DFT results

Within GGA-PBEsol, Hf2NbC2N (space group P3m1) is found to have a volume of the conventional unit cell (6 atoms) of 69.60 Å³ and a volume per atom of 11.60 Å³.